First-principles data

With DFT (r2SCAN), we obtain for Ba6Pd2Zn (P-31m) a cell volume V (Z = 1) of 428.5 Å³ and a volume per atom of 47.61 Å³.
Calculations on CaMgGe (F-43m) with TPSS yield a unit cell volume of 303.9 Å³ and a number of formula units Z of 4.